When Mo2GaC [R3m] is calculated with PBEsol, the resistivity times mean free path, ρλ (mean over directions) is 10.74 10⁻¹⁶ Ω m², the resistivity times mean free path, ρλ (in the basal plane) is 8.700 10⁻¹⁶ Ω m², the Poisson's ratio (Hill average) is 0.262, the longitudinal speed of sound in a polycrystal is 6.529 km/s, the transverse speed of sound in a polycrystal is 3.706 km/s and the elastic Debye temperature is 522.8 K.
We ran PBEsol on AlRh2Si [P4/mmm] and found that its resistivity times mean free path, ρλ (mean over directions) is 11.60 10⁻¹⁶ Ω m², its resistivity times mean free path, ρλ (in the basal plane) is 13.83 10⁻¹⁶ Ω m², its resistivity times mean free path, ρλ (along c) is 8.771 10⁻¹⁶ Ω m², its Poisson's ratio (Hill average) is 0.330, its longitudinal speed of sound in a polycrystal is 6.288 km/s and its transverse speed of sound in a polycrystal is 3.165 km/s.